Simulation summary

## tetragonal ordered LaRh2Ga0.5Al1.5 (P-4m2, tetragonal)
r²SCAN results
conventional cell volume (10 atoms): 188.5 Å³

## NbGe (Pnma)
r²SCAN results
conventional cell volume (Z = 4): 143.6 Å³

## trigonal SnGePb (P3m1, trigonal)
PET-OMat-S (machine-learned potential) results
unit cell volume: 412.3 Å³
number of atoms in the cell: 12

## hexagonal Nb3AlN2 (niobium aluminum nitride) (P63/mmc, hexagonal)
SevenNet-0 (machine-learned potential) results
volume of the unit cell: 159.2 Å³
number of formula units Z: 2
volume per atom: 13.26 Å³